DFT results

With r2SCAN meta-GGA, we obtain for the (10-10) surface plane of Hg3Sr in P63/mmc, #194 (terminated by Sr over Hg) a direction-averaged surface stress (tensile positive) of -0.1 N/m.